compound & symmetry & experimental value & theory & result \\
\hline
SrPt3P & I4mm & - & r²SCAN & net magnetization 0.00 Bohr magnetons per atom \\
IrCuGa$_2$ & P4/mmm & - & PBEsol & bulk modulus K 174 GPa \\
CoHf$_2$N$_2$ & I4/mmm & - & r²SCAN & net magnetization 0.16 Bohr magnetons per atom \\
cesium chloride & Amm2 & CsCl (CsCl type, Pm-3m): density 3.988 g/cm³; CsCl (Pm-3m): cohesive energy 151.3 kcal/mol & r2SCAN+rVV10 & density 3.77 g/cm^3; decomposition energy (negative if stable) 35 meV per atom; crystal binding energy relative to isolated atoms 3.35 eV per atom \\